{"compound": "Sc2HfP3", "space_group": "C2/m", "method": "DFT-r2SCAN", "average partial charge on scandium by Bader partitioning [e]": 1.68, "average partial charge on hafnium by Bader partitioning [e]": 1.90, "average partial charge on phosphorus by Bader partitioning [e]": -1.75}
{"compound": "C19H16CrO3Si", "space_group": "P-1", "method": "r²SCAN+rVV10", "average partial charge on chromium by Bader partitioning [e]": 1.19, "average partial charge on silicon by Bader partitioning [e]": 2.97, "average partial charge on oxygen by Bader partitioning [e]": -1.24}
{"compound": "BaCuCrS3", "space_group": "P21/m", "method": "DFT-r2SCAN", "average partial charge on barium by Bader partitioning [e]": 1.46, "average partial charge on copper by Bader partitioning [e]": 0.43, "average partial charge on chromium by Bader partitioning [e]": 1.41, "average partial charge on sulfur by Bader partitioning [e]": -1.10}
{"compound": "LiMnH3", "space_group": "Pmmn", "method": "DFT-r2SCAN", "average partial charge on lithium by Bader partitioning [e]": 0.88, "average partial charge on manganese by Bader partitioning [e]": 0.84, "average partial charge on hydrogen by Bader partitioning [e]": -0.57}
{"compound": "BaCa2Zn2Sn2", "space_group": "R-3m", "method": "DFT-r2SCAN", "average partial charge on barium by Bader partitioning [e]": 1.28, "average partial charge on calcium by Bader partitioning [e]": 1.26, "average partial charge on zinc by Bader partitioning [e]": -0.52, "average partial charge on tin by Bader partitioning [e]": -1.37}
{"compound": "FeZrCl6", "space_group": "C2/c", "method": "r²SCAN+U+rVV10", "average partial charge on iron by Bader partitioning [e]": 1.37, "average partial charge on zirconium by Bader partitioning [e]": 2.46, "average partial charge on chlorine by Bader partitioning [e]": -0.64}
{"compound": "TiCoGe", "space_group": "P-62m", "method": "DFT-r2SCAN", "average partial charge on titanium by Bader partitioning [e]": 1.39, "average partial charge on cobalt by Bader partitioning [e]": -0.85, "average partial charge on germanium by Bader partitioning [e]": -0.54}
{"compound": "Ag2ScTe3", "space_group": "P21/m", "method": "r²SCAN+rVV10", "average partial charge on silver by Bader partitioning [e]": -0.01, "average partial charge on scandium by Bader partitioning [e]": 1.63, "average partial charge on tellurium by Bader partitioning [e]": -0.53}
{"compound": "ZrV(PO4)2", "space_group": "C2/m", "method": "r²SCAN+U", "average partial charge on zirconium by Bader partitioning [e]": 2.77, "average partial charge on vanadium by Bader partitioning [e]": 1.62, "average partial charge on phosphorus by Bader partitioning [e]": 3.88, "average partial charge on oxygen by Bader partitioning [e]": -1.52}
{"compound": "C10H10MnN4O10", "space_group": "P21/c", "method": "r²SCAN+rVV10", "average partial charge on manganese by Bader partitioning [e]": 1.57, "average partial charge on carbon by Bader partitioning [e]": 1.10, "average partial charge on oxygen by Bader partitioning [e]": -1.26, "average partial charge on nitrogen by Bader partitioning [e]": -1.33, "average partial charge on hydrogen by Bader partitioning [e]": 0.53}
{"compound": "PbBAsO5", "space_group": "P31", "method": "DFT-r2SCAN", "average partial charge on lead by Bader partitioning [e]": 1.56, "average partial charge on boron by Bader partitioning [e]": 2.44, "average partial charge on arsenic by Bader partitioning [e]": 2.82, "average partial charge on oxygen by Bader partitioning [e]": -1.36}
{"compound": "ordered ZrNiCuGa0.5Al0.5", "space_group": "P-4m2", "method": "DFT-r2SCAN", "average partial charge on zirconium by Bader partitioning [e]": 1.50, "average partial charge on nickel by Bader partitioning [e]": -1.15, "average partial charge on copper by Bader partitioning [e]": -0.79, "average partial charge on gallium by Bader partitioning [e]": -0.18, "average partial charge on aluminum by Bader partitioning [e]": 1.06}
{"compound": "Y6C2NTe3", "space_group": "C2/m", "method": "DFT-r2SCAN", "average partial charge on yttrium by Bader partitioning [e]": 1.79, "average partial charge on carbon by Bader partitioning [e]": -2.35, "average partial charge on nitrogen by Bader partitioning [e]": -2.02, "average partial charge on tellurium by Bader partitioning [e]": -1.35}
{"compound": "Ca3CeV4O12", "space_group": "Pm", "method": "r²SCAN+U", "average partial charge on calcium by Bader partitioning [e]": 1.61, "average partial charge on cerium by Bader partitioning [e]": 2.19, "average partial charge on vanadium by Bader partitioning [e]": 2.14, "average partial charge on oxygen by Bader partitioning [e]": -1.30}
{"compound": "Ba6Sr3In", "space_group": "P21/m", "method": "DFT-r2SCAN", "average partial charge on barium by Bader partitioning [e]": 0.47, "average partial charge on indium by Bader partitioning [e]": -1.98}
{"compound": "Na2CaSnAs2", "space_group": "Pmc21", "method": "r²SCAN+rVV10", "average partial charge on sodium by Bader partitioning [e]": 0.81, "average partial charge on calcium by Bader partitioning [e]": 1.41, "average partial charge on tin by Bader partitioning [e]": 0.09, "average partial charge on arsenic by Bader partitioning [e]": -1.56}
{"compound": "RbNiRhF6", "space_group": "P312", "method": "r²SCAN+U", "average partial charge on rubidium by Bader partitioning [e]": 0.94, "average partial charge on nickel by Bader partitioning [e]": 1.49, "average partial charge on rhodium by Bader partitioning [e]": 1.66, "average partial charge on fluorine by Bader partitioning [e]": -0.68}
{"compound": "CaRhBN", "space_group": "P4/nmm", "method": "DFT-r2SCAN", "average partial charge on calcium by Bader partitioning [e]": 1.51, "average partial charge on rhodium by Bader partitioning [e]": -0.38, "average partial charge on boron by Bader partitioning [e]": 0.97, "average partial charge on nitrogen by Bader partitioning [e]": -2.10}
{"compound": "YTe", "space_group": "P63/mmc", "method": "r²SCAN+rVV10", "average partial charge on yttrium by Bader partitioning [e]": 1.61, "average partial charge on tellurium by Bader partitioning [e]": -1.61}
{"compound": "Ba2RhPt4Sb3", "space_group": "P-4m2", "method": "DFT-r2SCAN", "average partial charge on barium by Bader partitioning [e]": 1.31, "average partial charge on rhodium by Bader partitioning [e]": -0.11, "average partial charge on platinum by Bader partitioning [e]": -0.90, "average partial charge on antimony by Bader partitioning [e]": 0.36}
{"compound": "Sr3Au3Si", "space_group": "C2/m", "method": "DFT-r2SCAN", "average partial charge on strontium by Bader partitioning [e]": 1.39, "average partial charge on gold by Bader partitioning [e]": -1.30, "average partial charge on silicon by Bader partitioning [e]": -0.29}
{"compound": "TiP2Se6", "space_group": "R3", "method": "r²SCAN+rVV10", "average partial charge on titanium by Bader partitioning [e]": 1.72, "average partial charge on phosphorus by Bader partitioning [e]": 0.40, "average partial charge on selenium by Bader partitioning [e]": -0.42}
{"compound": "Cr4OF11", "space_group": "P2", "method": "r²SCAN+U", "average partial charge on chromium by Bader partitioning [e]": 2.12, "average partial charge on oxygen by Bader partitioning [e]": -0.81, "average partial charge on fluorine by Bader partitioning [e]": -0.70}
{"compound": "Y4Ni3Sn", "space_group": "Pmm2", "method": "DFT-r2SCAN", "average partial charge on yttrium by Bader partitioning [e]": 1.52, "average partial charge on nickel by Bader partitioning [e]": -1.49, "average partial charge on tin by Bader partitioning [e]": -1.60}
{"compound": "Na4PbO4", "space_group": "P-1", "method": "DFT-r2SCAN", "average partial charge on sodium by Bader partitioning [e]": 0.86, "average partial charge on lead by Bader partitioning [e]": 1.79, "average partial charge on oxygen by Bader partitioning [e]": -1.31}
{"compound": "C15H17NO3", "space_group": "P21", "method": "r²SCAN+rVV10", "average partial charge on carbon by Bader partitioning [e]": 0.19, "average partial charge on hydrogen by Bader partitioning [e]": 0.05, "average partial charge on oxygen by Bader partitioning [e]": -0.97, "average partial charge on nitrogen by Bader partitioning [e]": -0.71}
{"compound": "Mg2Ir5PtB2", "space_group": "P4/mbm", "method": "DFT-r2SCAN", "average partial charge on magnesium by Bader partitioning [e]": 1.66, "average partial charge on iridium by Bader partitioning [e]": -0.66, "average partial charge on platinum by Bader partitioning [e]": -0.35, "average partial charge on boron by Bader partitioning [e]": 0.17}
{"compound": "Sr3MnNb2O9", "space_group": "P-3m1", "method": "r²SCAN+U", "average partial charge on strontium by Bader partitioning [e]": 1.65, "average partial charge on manganese by Bader partitioning [e]": 1.57, "average partial charge on niobium by Bader partitioning [e]": 2.83, "average partial charge on oxygen by Bader partitioning [e]": -1.35}
{"compound": "CsSrHoCl6", "space_group": "P312", "method": "r²SCAN+rVV10", "average partial charge on cesium by Bader partitioning [e]": 0.90, "average partial charge on strontium by Bader partitioning [e]": 1.63, "average partial charge on holmium by Bader partitioning [e]": 2.13, "average partial charge on chlorine by Bader partitioning [e]": -0.78}
{"compound": "La2Pt4Zn3Al", "space_group": "P-4m2", "method": "DFT-r2SCAN", "average partial charge on lanthanum by Bader partitioning [e]": 1.67, "average partial charge on platinum by Bader partitioning [e]": -1.49, "average partial charge on zinc by Bader partitioning [e]": 0.29, "average partial charge on aluminum by Bader partitioning [e]": 1.76}
{"compound": "LaRh2PdB", "space_group": "P4/mmm", "method": "DFT-r2SCAN", "average partial charge on lanthanum by Bader partitioning [e]": 1.53, "average partial charge on rhodium by Bader partitioning [e]": -0.51, "average partial charge on palladium by Bader partitioning [e]": -0.41, "average partial charge on boron by Bader partitioning [e]": -0.10}
{"compound": "ZrRh2Pt", "space_group": "P4/mmm", "method": "DFT-r2SCAN", "average partial charge on zirconium by Bader partitioning [e]": 1.82, "average partial charge on rhodium by Bader partitioning [e]": -0.46, "average partial charge on platinum by Bader partitioning [e]": -0.90}